{"compound": "Sn2IF3", "space_group": "C2221", "method": "DFT-r2SCAN", "high-frequency dielectric constant": 4.48, "ionic permittivity": 22.2, "refractive index n": 2.12, "linear birefringence": 0.205, "sub-bandgap reflectance": 0.128, "electronic dipole polarizability [Å³ per formula unit]": 18.0}
{"compound": "Y3Mg3Rh2Cu", "space_group": "P-62m", "method": "DFT-r2SCAN", "real part of the dielectric constant at a wavelength of 633 nm": -4.8, "Im(ε) at 633 nm": 20}